DFT results

HISS+SOC gives tetragonal ZnGa2S4 (zinc thiogallate) (I-42m, no. 121) a unit cell volume of 289.1 Å³, a number of atoms in the cell of 14 and a volume per atom of 20.65 Å³.
PET-OMAD-S (machine-learned potential) predicts that tetragonal Cu2SiP2 (I-42d, no. 122) has a unit cell volume (20 atoms) of 307.5 Å³ and a volume per atom of 15.38 Å³.